First-principles data

1. orthorhombic scandium(III) telluride (space group Fddd): r²SCAN+rVV10 average phonon frequency 134 1/cm, Debye temperature θD from the average phonon frequency 256 K, maximum phonon gap 15 1/cm, zero-point vibrational energy 24.9 meV atom⁻¹, mass-specific isochoric heat capacity at 298 K 0.253 J g⁻¹ K⁻¹